DFT results

At the r2SCAN level, Na4Ce3YS8 (R-3m, rhombohedral) shows a crystallographic density Dx of 3.66 g/cc. According to r2SCAN, Sr2RhAg (P4/mmm) has a calculated band gap Eg of 0.0 eV. At the r2SCAN+rVV10 level, Cs2GeP2 (Ibam, orthorhombic) shows a Bader partial charge averaged over Cs sites of 0.75 e, a Bader partial charge averaged over Ge sites of 0.66 e and a Bader partial charge averaged over P sites of -1.07 e. At the HSE06 level, YCmO4 (R-3m, rhombohedral) shows a calculated spin-resolved band gap (one channel) of 5.96 eV.